{"formula": "SrCuAu2", "sg": "R-3m", "xc": "r2SCAN meta-GGA", "real part of the dielectric constant at a wavelength of 633 nm": -9.3, "imaginary permittivity ε″ at 633 nm": 9.0}